DFT results

antifluorite Rb2Te [Fm-3m] | r²SCAN+D3(BJ) | unit cell volume: 610.2 Å³ | number of formula units Z: 4
In1 Mg2 Pd4 Sn1 [R3̄m] | DFT (r2SCAN) | unit cell volume (hexagonal axes): 399.6 Å³ | number of formula units Z: 3
Al1 K1 O4 Sn1 [I4̄] | hybrid DFT (HSE06) | unit cell volume (Z = 2): 252.3 Å³
Na2 O1 S2 V2 [I4/mmm] | r²SCAN+rVV10 | unit cell volume: 225.0 Å³ | number of formula units Z: 2
γ-tungsten trioxide | B3LYP | unit cell volume (32 atoms): 454.0 Å³
Ge1 N4 Si2 [P2₁/m] | DFT-PBEsol | unit cell volume (14 atoms): 155.1 Å³ | volume per atom: 11.08 Å³
MgZn3O4 [Amm2] | rigid-ion Morse (force field) | unit cell volume: 188.3 Å³ | number of formula units Z: 2 | volume per atom: 11.77 Å³
Mo1 S4 W1 [P6̄m2] | PBE+D3(BJ) | unit cell volume: 104.0 Å³ | number of formula units Z: 1
Zn7Pd(O2)8 [R-3] | DFT (r2SCAN) | unit cell volume (hexagonal axes, Z = 3): 709.2 Å³
B1 Cl2 Hf2 [R3̄m] | r²SCAN+rVV10 | unit cell volume (hexagonal axes): 277.8 Å³ | number of atoms in the cell: 15
Ba1 O8 Pb1 W2 [P2] | DFT (r2SCAN) | unit cell volume: 190.9 Å³ | number of formula units Z: 1
Al2 Ga4 Sr3 [C2/m] | DFT (r2SCAN) | unit cell volume: 448.9 Å³ | number of atoms in the cell: 18 | volume per atom: 24.94 Å³
Nb2 Ni1 Ta1 W4 [C2/m] | PET-OMAD-S (machine-learned potential) | unit cell volume (Z = 2): 252.8 Å³
Al5 Mn3 [P4/mmm] | DFT-PBEsol | unit cell volume (Z = 1): 102.7 Å³
Au1 Cd1 Cs1 S2 [Cmme] | PBE+D3 | unit cell volume (Z = 4): 556.8 Å³
alpha-CsPbI3 [Pm-3m] | PET-MAD-S 1.6 (machine-learned potential) | unit cell volume: 255.7 Å³ | number of atoms in the cell: 5